Calculations on an oxygen divacancy in tetragonal GeO2 with r2SCAN (remark: v_O–v_O(+4) may not be converged) yield a metastable (4+/3+) level relative to the valence band maximum of 1.02 eV.
With r2SCAN, we obtain for a Zn vacancy defect in monoclinic InGaZnO4 (space group P2/m, no. 10) (an ordered alloy) a metastable (-/2-) level relative to the valence band maximum of 0.51 eV.
With HSE06, we obtain for an O vacancy defect adjacent to a substitutional Be impurity at the Ga site in β-Ga2O3 (space group C2/m, no. 12) a metastable (+/0) level relative to the valence band maximum of 4.17 eV, a metastable (+/0) level's depth below the conduction band minimum of 0.01 eV, a metastable (0/-) level relative to the valence band maximum of 2.96 eV and a metastable (0/-) level's depth below the conduction band minimum of 1.23 eV.
Calculations on a substitutional Y impurity at the Zr site adjacent to a substitutional Y impurity at the Zr site in monoclinic ZrO2 with HSE06 yield a metastable (0/-) level relative to the valence band maximum of 1.52 eV, a metastable (0/-) level's depth below the conduction band minimum of 3.69 eV, a metastable (-/2-) level relative to the valence band maximum of 0.75 eV and a metastable (-/2-) level's depth below the conduction band minimum of 4.46 eV.
With r2SCAN, we obtain for a substitutional Mg impurity at the B site adjacent to a substitutional C impurity at the B site in h-BN (space group P6_3/mmc, no. 194) a metastable (0/-) level relative to the valence band maximum of 4.44 eV.